First-principles data

At the DFT-r2SCAN level, CaNiGe2 [Cmcm] shows a ratio of absorption cross-section to particle volume for a small sphere suspended in water at wavelengths of 400 to 700 nm of 19 μm²/μm³ and a ratio of absorption cross-section to particle volume for a small sphere suspended in water at wavelengths of 700 to 1350 nm of 9.0 μm²/μm³.